First-principles data

- ordered CdAs₀.₇₅P₁.₂₅ (P2, No. 3): r2SCAN directionally averaged linear coefficient of thermal expansion (CTE) at 300 K 8.470 10⁻⁶/K, mean Gruneisen parameter ⟨γ⟩ (300 K) 0.760, molar heat capacity at constant pressure and 300 K 68.49 J/(mol K), absolute entropy at 298.15 K 99.75 J/(mol K)
- AgIn₂NiBiSb (C2, No. 5), at 4 GPa: PBEsol+DMFT Sommerfeld coefficient 6.612 mJ/(mol K²)
- AlSb: r2SCAN+rVV10, quasi-harmonic to first order, at constant pressure, with the electrons' part, if any heat capacity at constant pressure at 300 K (r2SCAN) 45.4 J/(mol K); vs observed: heat capacity = 46.4 J/(mol K) (zincblende, 298.15 K)
- ScV₂Ni₉ (P4/mmm, No. 123): r2SCAN E_hull 34 meV/atom, E_coh per atom 4.85 eV/atom, D(EF) 0.77 per eV per atom, unenhanced Sommerfeld coefficient γ 21.8 mJ/(mol K²), volumetric mass density 8.21 g/cc
- Sc4Nb2Al3C3 (C2/c): r2SCAN E_hull 72 meV/atom, E_coh per atom 5.82 eV/atom, D(EF) 0.49 per eV per atom, unenhanced Sommerfeld coefficient γ 13.8 mJ/(mol K²), volumetric mass density 4.08 g/cc
- La₂SnO₄ (C2/c, No. 15): PET-MAD, harmonic, at constant volume, on a structure that the potential relaxed and DFT didn't constant-volume heat capacity CV at 298 K (MLIP, harmonic approximation) 150.5 J/(mol K)
- Na2AgAs (Cmcm): r2SCAN phonon entropy at 50 K 22.8 J/(mol K), phonon entropy at 100 K 63.6 J/(mol K), phonon entropy at 200 K 122.4 J/(mol K), phonon entropy at 298 K 160.4 J/(mol K), phonon entropy at 600 K 228.8 J/(mol K), phonon entropy at 1000 K 279.2 J/(mol K)
- Ba₄PdAu₂ (C2/m, No. 12): r2SCAN E_hull 44 meV/atom, E_coh per atom 3.33 eV/atom, D(EF) 0.60 per eV per atom, unenhanced Sommerfeld coefficient γ 9.87 mJ/(mol K²), volumetric mass density 6.09 g/cc, spin-orbit-corrected formation energy per atom -0.591 eV/atom
- ZrAs2 (P4/nmm): r2SCAN E_hull 25 meV/atom, E_coh per atom 4.74 eV/atom, D(EF) 0.34 per eV per atom, unenhanced Sommerfeld coefficient γ 2.37 mJ/(mol K²), volumetric mass density 6.92 g/cc
- Hf2RuN (Immm): PBEsol+DMFT Sommerfeld coefficient 7.864 mJ/(mol K²)
- Fe₃Rh₄Cu (R3̄m, No. 166): r2SCAN E_hull 0.0 meV/atom, E_coh per atom 5.16 eV/atom, D(EF) 0.37 per eV per atom, unenhanced Sommerfeld coefficient γ 7.04 mJ/(mol K²), volumetric mass density 10.1 g/cc
- HfTiNS (R3m, No. 160): PBEsol+DMFT Sommerfeld coefficient 7.620 mJ/(mol K²)
- Mg₅CuGa₂ (P6₃/mmc, No. 194): r2SCAN E_hull 33 meV/atom, E_coh per atom 2.40 eV/atom, D(EF) 0.21 per eV per atom, unenhanced Sommerfeld coefficient γ 3.84 mJ/(mol K²), volumetric mass density 3.45 g/cc
- MgVO3 (Pnma): r2SCAN+U phonon entropy at 50 K 2.5 J/(mol K), phonon entropy at 100 K 14.5 J/(mol K), phonon entropy at 200 K 49.0 J/(mol K), phonon entropy at 298 K 82.0 J/(mol K), phonon entropy at 600 K 156.0 J/(mol K), phonon entropy at 1000 K 217.0 J/(mol K)
- AgCd₂GaSe₄ (I4̄2m, No. 121): r2SCAN+rVV10 constant-volume heat capacity at 50 K 85.6 J/(mol K), constant-volume heat capacity at 100 K 144.8 J/(mol K), constant-volume heat capacity at 200 K 181.6 J/(mol K), constant-volume heat capacity at 298 K 191.2 J/(mol K), constant-volume heat capacity at 600 K 197.6 J/(mol K), constant-volume heat capacity at 1000 K 198.4 J/(mol K)
- MnB4 (Immm), -1.2% biaxial strain in the (100) plane: PBEsol+DMFT Sommerfeld coefficient 11.885 mJ/(mol K²)
- TmNiP (P63/mmc): r2SCAN E_hull 0.0 meV/atom, D(EF) 0.40 per eV per atom, unenhanced Sommerfeld coefficient γ 2.85 mJ/(mol K²), volumetric mass density 8.88 g/cc
- Sr5CaZn4 (P4/mmm): r2SCAN E_hull 43 meV/atom, E_coh per atom 1.83 eV/atom, D(EF) 0.77 per eV per atom, unenhanced Sommerfeld coefficient γ 18.2 mJ/(mol K²), volumetric mass density 3.71 g/cc
- SrCdB₂O₅ (C2/c, No. 15): r2SCAN phonon entropy at 50 K 13.5 J/(mol K), phonon entropy at 100 K 47.7 J/(mol K), phonon entropy at 200 K 114.3 J/(mol K), phonon entropy at 298 K 167.4 J/(mol K), phonon entropy at 600 K 287.1 J/(mol K), phonon entropy at 1000 K 390.6 J/(mol K)
- Zr₂Ni₂GaBi (I4̄2d, No. 122): r2SCAN constant-volume heat capacity at 50 K 36.6 J/(mol K), constant-volume heat capacity at 100 K 93.0 J/(mol K), constant-volume heat capacity at 200 K 131.4 J/(mol K), constant-volume heat capacity at 298 K 141.0 J/(mol K), constant-volume heat capacity at 600 K 147.6 J/(mol K), constant-volume heat capacity at 1000 K 148.8 J/(mol K)
- CdCrF₆ (R3̄, No. 148): r2SCAN+U phonon entropy at 50 K 24.8 J/(mol K), phonon entropy at 100 K 66.4 J/(mol K), phonon entropy at 200 K 144.0 J/(mol K), phonon entropy at 298 K 205.6 J/(mol K), phonon entropy at 600 K 331.2 J/(mol K), phonon entropy at 1000 K 429.6 J/(mol K)
- CaN₂ (C2/c, No. 15): r2SCAN E_hull 0.0 meV/atom, E_coh per atom 4.53 eV/atom, D(EF) 0.17 per eV per atom, unenhanced Sommerfeld coefficient γ 1.17 mJ/(mol K²), volumetric mass density 2.92 g/cc
- Nb₃Rh₂Pt (P4/mmm, No. 123): r2SCAN E_hull 20 meV/atom, E_coh per atom 6.51 eV/atom, D(EF) 0.79 per eV per atom, unenhanced Sommerfeld coefficient γ 11.16 mJ/(mol K²), volumetric mass density 11.9 g/cc, spin-orbit-corrected formation energy per atom -0.534 eV/atom
- RuNi₂Pt₂Pd (I4̄m2, No. 119): PBEsol+DMFT Sommerfeld coefficient 30.006 mJ/(mol K²)